compound & symmetry & method & remark & result \\
\hline
Cr$_2$NaO$_3$ & P-3m1, #164 & r2SCAN & - & magnetic moment per formula unit 0.00 μB \\
CuInSTe & I2$_1$2$_1$2$_1$, #24 & HSE06 & - & net moment 0.00 μB/formula unit \\
CaFeSc$_2$Se$_6$ & R-3, #148 & HSE06 & another spin order may be lower & magnetic moment 4.72 μB per formula unit \\
GdSn$_3$ & Pm-3m, #221 & PBEsol & not the ground state & magnetic moment 6.78 μB/formula unit \\
CPt$_3$Ti$_5$ & P6$_3$/mcm, #193 & r2SCAN & - & magnetic moment per formula unit 0.00 μB \\
O$_4$TiZn$_2$ & R-3, #148 & HSEsol & - & net magnetic moment 0.00 μB per formula unit \\
Cu$_4$InPd$_5$ & Cmmm, #65 & r2SCAN & - & total magnetic moment per formula unit 0.00 μB \\
Sc6TeSe3 & P21/m & r2SCAN & - & magnetic moment 0.78 μB per formula unit \\
OSnTi$_8$ & C222$_1$, #20 & PBEsol & - & magnetic moment per formula unit 0.00 μB \\
LaV3O6 & P212121 & r²SCAN+U & the magnetic order is undecided & net moment per formula unit 0.00 μB \\
MnS$_6$SnTa & P3m1, #156 & rVV10 & another spin order may be lower & net magnetic moment 2.95 μB per formula unit \\
O$_6$Si$_2$Ti & C2/c, #15 & r2SCAN & - & net magnetic moment 0.00 μB/formula unit \\
Cs3Be2AsS2 & C2/m & HSEsol & - & total spin moment 0.00 μB/formula unit \\
LiMnAs & P4/nmm & r²SCAN+rVV10 & - & total spin moment 0.00 μB per formula unit \\
Co$_2$ILu$_2$ & P6$_3$/mmc, #194 & r2SCAN & - & net magnetic moment 2.86 μB/formula unit \\
HfVSe4 & C2/m & optB86b-vdW & - & total magnetic moment 1.11 μB/formula unit \\
B$_4$Mn & P2$_1$/c, #14 & PBE & - & net magnetic moment 0.00 μB/formula unit \\
Mo$_2$Ni$_6$P$_3$ & Pmmn, #59 & PBE & - & magnetic moment 0.00 μB/formula unit \\
CrSe$_4$Te$_2$W$_2$ & Pc, #7 & r²SCAN+rVV10 & - & magnetic moment 0.00 μB per formula unit \\
CoCu$_{10}$Ru & Pm, #6 & r2SCAN & doubtful; another spin order may be lower & magnetic moment 2.94 μB per formula unit \\
Mg$_2$P$_2$Zn & I-42d, #122 & r2SCAN & - & magnetic moment per formula unit 0.00 μB \\
Ag$_{11}$As$_3$GaGdSe$_{16}$ & Cm, #8 & r2SCAN & the magnetic order is undecided & magnetic moment per formula unit 7.00 μB \\
Hf$_2$MnS$_4$ & C2/m, #12 & mTASK & other calculations of this phase find no net moment & magnetic moment 3.98 μB per formula unit \\
K2CuPdF6 & I4/mmm & r2SCAN & - & magnetic moment 0.00 μB per formula unit \\